Calculated properties

Formula; Symmetry; Method; Result
Sc2Si2O7; No. 14; DFT-PBEsol; "cell volume 250.4 Å³; number of atoms in the cell 22"
NiMnSe2; R3m; DFT-r2SCAN; "volume of the unit cell (hexagonal axes, Z = 3) 262.8 Å³; volume per atom 21.90 Å³"
InAg3P2O8; No. 12; DFT-r2SCAN; "volume of the conventional unit cell (28 atoms) 355.1 Å³; volume per atom 12.68 Å³"
TiO2; P6222; DFT-PBEsol; "unit-cell volume (9 atoms) 176.7 Å³; volume per atom 19.63 Å³"